DFT results

Crystal & Space group & Functional & Remark & Result \\
\hline
Mg$_{2}$HfZr$_{3}$N$_{6}$ & P6$_{3}$/mmc, hexagonal & r2SCAN meta-GGA & - & unit cell volume 277.9 Å³; number of formula units Z 2 \\
SrRu$_{3}$Ga$_{2}$ & P6/mmm, hexagonal & r2SCAN meta-GGA & doubtful & conventional cell volume 106.7 Å³; number of formula units Z 1 \\